{"formula": "hexagonal perovskite Ba5Nb4O15", "case": "Ba 3d5/2 core level", "xc": "DFT-HSE06", "BE relative to the VBM [eV]": 772.82}